PET-OMAD-S (machine-learned potential) run on Mg3Hf2ZrIr3Al3 in Imm2 finished: cell volume (24 atoms) = 391.7 Å³, volume per atom = 16.32 Å³
vdW-DF2 run on CdSrBaBr6 in Imm2, No. 44 finished: unit-cell volume (Z = 2) = 648.9 Å³
DFT-r2SCAN run on TaScSr2O6 in I4/m, No. 87 finished: unit cell volume (20 atoms) = 261.9 Å³
DFT-r2SCAN run on ScAsTe in P213 finished: conventional cell volume (12 atoms) = 319.4 Å³